DFT results

## cubic W [Im-3m, No. 229]
PET-OMAD-S (machine-learned potential) results
unit cell volume (2 atoms): 31.41 Å³

## hexagonal BaCuPb [P63/mmc, No. 194]
r2SCAN results
unit cell volume (6 atoms): 187.8 Å³

## cubic Nb4Rh4Sn3Sb [P-43m, No. 215]
HSE03 results
unit cell volume: 231.7 Å³
number of atoms in the cell: 12
volume per atom: 19.31 Å³

## tetragonal CuFeS2 [I-42d, No. 122]
r2SCAN results
unit cell volume: 287.7 Å³
number of atoms in the cell: 16
volume per atom: 17.98 Å³

## triclinic C12H14N4 [P-1, No. 2]
r2SCAN+rVV10 results
unit cell volume (30 atoms): 235.5 Å³

## monoclinic CaZrTi2O7 [C2, No. 5]
PBEsol results
unit cell volume (22 atoms): 306.3 Å³

## hexagonal Al5C3N [P63/mmc, No. 194]
r2SCAN+rVV10 results
unit cell volume (Z = 2): 198.9 Å³

## trigonal MgCdSSe [P3m1, No. 156]
PBE results
unit cell volume: 105.4 Å³
number of formula units Z: 1
volume per atom: 26.35 Å³

## triclinic TeO2 [P-1, No. 2]
r2SCAN results
unit cell volume (Z = 6): 284.2 Å³

## orthorhombic Ba2TaN3 [Cmc21, No. 36]
r2SCAN results
unit cell volume (24 atoms): 506.9 Å³

## rhombohedral MgHgZn2S4 [R3m, No. 160]
r2SCAN+D4 results
unit cell volume (hexagonal axes): 518.5 Å³
number of atoms in the cell: 24
volume per atom: 21.61 Å³

## trigonal MoZr2N3 [P-3m1, No. 164]
PET-OMat-S (machine-learned potential) results
unit cell volume (Z = 1): 68.56 Å³
volume per atom: 11.43 Å³

## cubic La2TiVO6 [Fm-3m, No. 225]
MACE-MPA-0 (machine-learned potential) results
unit cell volume (Z = 4): 499.2 Å³

## orthorhombic Ga3AlP3Sb [Amm2, No. 38]
r2SCAN results
unit cell volume: 358.2 Å³
number of atoms in the cell: 16

## monoclinic Cs2Zn2SnTe4 [C2/m, No. 12]
r2SCAN results
unit cell volume: 656.0 Å³
number of formula units Z: 2

## RhGa3 [P42/mnm]
revTPSS results
unit cell volume (16 atoms): 272.6 Å³

## orthorhombic Cu3Al [Pmmn, No. 59]
r2SCAN results
unit cell volume: 96.32 Å³
number of atoms in the cell: 8

## trigonal Rb2In4O7 [P-31m, No. 162]
r2SCAN results
unit cell volume (Z = 1): 203.6 Å³

## tetragonal ScPdCuAu [P4/nmm, No. 129]
r2SCAN results
unit cell volume: 128.5 Å³
number of formula units Z: 2

## monoclinic Ag2Mo4S9 [P21, No. 4]
HSE06+D3 results
unit cell volume (Z = 2): 537.3 Å³
volume per atom: 17.91 Å³

## Al2GeO5 [Pnma]
PBE results
unit cell volume (32 atoms): 362.5 Å³
volume per atom: 11.33 Å³

## tetragonal Fr2GaF5 [P4/mmm, No. 123]
r2SCAN results
unit cell volume: 182.8 Å³
number of atoms in the cell: 8

## tetragonal YTi2NbO8 [I-4, No. 82]
LDA results
unit cell volume (Z = 2): 252.2 Å³
volume per atom: 10.51 Å³

## cubic NaFe4As12 [Im-3, No. 204]
r2SCAN results
unit cell volume: 578.0 Å³
number of atoms in the cell: 34

## monoclinic SrSc3As3 [C2/m, No. 12]
r2SCAN results
unit cell volume: 1321 Å³
number of formula units Z: 8

## trigonal GaAlNAs [P3m1, No. 156]
PET-MAD-S 1.6 (machine-learned potential) results
unit cell volume (4 atoms): 66.00 Å³

## Ba2La2S5 [C2/m]
PBE results
unit cell volume: 596.2 Å³
number of atoms in the cell: 18

## tetragonal Rb2TcClF5 [I4mm, No. 107]
r2SCAN results
unit cell volume: 356.6 Å³
number of formula units Z: 2

## monoclinic K2Na2GeO4 [C2/m, No. 12]
rVV10 results
unit cell volume: 272.1 Å³
number of formula units Z: 2

## monoclinic Ba2SrLa3N3O3 [Cm, No. 8]
r2SCAN+D3(BJ) results
unit cell volume: 459.5 Å³
number of formula units Z: 2

## rhombohedral Cd2Zn3S2Te3 [R3m, No. 160]
PBEsol results
unit cell volume (hexagonal axes): 797.4 Å³
number of formula units Z: 3
volume per atom: 26.58 Å³

## monoclinic CsAuSe3 [C2/c, No. 15]
r2SCAN results
unit cell volume: 659.2 Å³
number of atoms in the cell: 20
volume per atom: 32.96 Å³